Formula; Space group; System; Theory; Remark; Result
tetragonal SrZnO2; I-4m2, no. 119; -; r²SCAN; -; formation energy from the elements -2.15 eV atom⁻¹
monoclinic Co5Ir2; C2/m, no. 12; -; r²SCAN; -; formation energy from the elements 0.04 eV atom⁻¹
orthorhombic B3Si; Imma, no. 74; C dopant on a B site (CB) (site 4 of 4), 1 out of 24; r²SCAN; -; "unit cell dimension a 8.371 Å; unit-cell parameter b 12.56 Å; unit cell dimension c 6.139 Å; doped-site bond distance d_avg, averaged over the 6 nearest neighbours 1.776 Å; per-atom volume change ΔV/V0 -0.942 %"
ZnInGaO4; R3m; Si on In's site; r²SCAN with HSE06 band edges; further charges may be stable; Ec − ε(0/+) 0.03 eV
orthorhombic TbOsB2; Pnma, no. 62; -; r²SCAN; -; "size of the B NMR quadrupolar coupling CQ 0.324 MHz; highest ν_NQR(B) 0.182 MHz"
tetragonal ordered RhIn0.5Ga0.5; P4/mmm, no. 123; -; r²SCAN; -; "volume-normalized absorption cross section of a small nanosphere in water (400–700 nm) 18 μm²/μm³; volume-normalized absorption cross section of a small nanosphere in water (700–1350 nm) 6.8 μm²/μm³"
orthorhombic LiEuPSe4; Ama2, no. 40; -; GGA-PBEsol; -; formation energy from the elements -0.90 eV atom⁻¹
monoclinic NdHfAl2; P2_1/m, no. 11; -; r²SCAN; -; V/N 21.8 A^3/atom
monoclinic Pb4Hg2Se3Te3; Cm, no. 8; -; r²SCAN; -; calculated band-gap energy 0.00 eV
RbNa2Sc3Te6; Cm; -; r²SCAN; -; V/N 31.4 A^3/atom
SrTb2O4; Pnma; at 600 K; r²SCAN; -; "v_median of heat carriers along the axis of smallest κ 2.1 km s⁻¹; median τ of heat-carrying phonons along the direction of lowest κ 7.2 ps"
monoclinic Nd2MgRuO6; P2_1/c, no. 14; -; r²SCAN; without LO-TO splitting; highest phonon wavenumber at q = 0 (without LO–TO splitting) 687 1/cm
monoclinic CaYbI4; C2/m, no. 12; -; r²SCAN+rVV10; -; "distance between the nearest ytterbium and iodine atoms 3.11 Å; distance between the nearest calcium and iodine atoms 3.12 Å"
TlSc3N2; P63/mmc; -; r²SCAN; -; "width of the photon-energy range with hyperbolic dispersion 0.71 eV; average interband ε₂ between 800 and 2500 nm 14"
tetragonal Cu3Se2; P-42_1m, no. 113; -; r²SCAN; -; spin wave (SW) bandwidth WSW 416 meV
CsSb(PO4)2; P-3; -; r²SCAN; -; "electron DOS mass mde 1.1 m₀; effective density of states in the conduction band at 300 K 3e+19 cm⁻³; ΔE to next CB 3.06 eV; hole effective mass mh* 4.1 m₀; effective hole mass for density of states calculations 7.4 m₀; effective density of states for holes at T = 300 K 5.1e+20 cm⁻³"
PuIBrCl; Imm2; -; r²SCAN+rVV10; -; "size of the Br NMR quadrupolar coupling CQ 83.7 MHz; highest ν_NQR(Br) 43.1 MHz; principal component of the electric field gradient at the chlorine site 5.29 ×10²¹ V/m²; asymmetry parameter of the electric field gradient at Cl 0.11; size of the Cl NMR quadrupolar coupling CQ 10.5 MHz; highest ν_NQR(Cl) 5.24 MHz"
monoclinic Cs3GaP2; P2_1/c, no. 14; -; r²SCAN+rVV10 shifted to the HSE06 gap; -; "n (λ = 589 nm, E at 10° to a) 2.40; refractive index n along [010] at λ = 589 nm 2.90; principal refractive index at 589 nm (axis inclined 19° to c) 3.07"
HfZr3Au4Al4; Imm2; -; r²SCAN; doubtful: the cells may differ in a second way, such as a distortion that only some of them made, so their differences needn't come from the stated change; "mean density of states in a window of roughly ±0.4 eV centred on EF 0.330 states/eV per atom; maximum zone-centre phonon frequency ω_max of the modelled cell 362.4 1/cm"
monoclinic FeTaTe2; P2_1/c, no. 14; -; r²SCAN+rVV10; -; "local magnetic moment on Fe 2.37 μ_B; local magnetic moment on Ta -0.23 μ_B"
monoclinic Np2O5; C2/c, no. 15; -; r²SCAN; -; bulk elastic modulus 110 GPa
monoclinic double perovskite Sr2CaMoO6; -; La dopant on a Ca site (LaCa); r²SCAN with HSE06 band edges; further charges may be stable; "ε(+/2+) − Ev 0.82 eV; Ec − ε(+/2+) 2.97 eV; ε(0/+) − Ev 3.25 eV; Ec − ε(0/+) 0.53 eV"
orthorhombic Ca4NF5; Immm, no. 71; valence-band holes; HSE06 + spin-orbit coupling; -; "maximum PF/τ at 300 K 14 ×10¹⁰ W/(m K² s); maximum PF/τ at 600 K 26 ×10¹⁰ W/(m K² s); maximum PF/τ at 900 K 30 ×10¹⁰ W/(m K² s)"
orthorhombic Mg2Sn2Se3Te; Amm2, no. 38; -; r²SCAN+rVV10; -; formation energy from the elements -0.68 eV atom⁻¹